DFT results

[DFT (r2SCAN)] cubic CoNiCuGa (F-43m): elastic stiffness constant C11 = 193 GPa, elastic stiffness constant C12 = 154 GPa, elastic stiffness constant C44 = 129 GPa
[DFT (r2SCAN)] orthorhombic LaFe2Ga8 (Pbam): elastic stiffness constant C44 = 63.3 GPa, elastic stiffness constant C55 = 62.5 GPa, elastic stiffness constant C66 = 58.9 GPa
[DFT (r2SCAN)] triclinic BaSiB2Se6 (P1): elastic stiffness constant C11 = 95.2 GPa, elastic stiffness constant C12 = 16.3 GPa, elastic stiffness constant C13 = 22.8 GPa, elastic stiffness constant C22 = 90.8 GPa, elastic stiffness constant C23 = 13.8 GPa, elastic stiffness constant C33 = 82.2 GPa
[DFT (r2SCAN)] monoclinic Fe3Ni2Pt2 (C2/m): elastic stiffness constant C44 = 97.8 GPa, elastic stiffness constant C55 = 65.7 GPa, elastic stiffness constant C66 = 104 GPa, elastic stiffness constant C15 = -13.1 GPa, elastic stiffness constant C25 = 4.0 GPa, elastic stiffness constant C35 = 8.6 GPa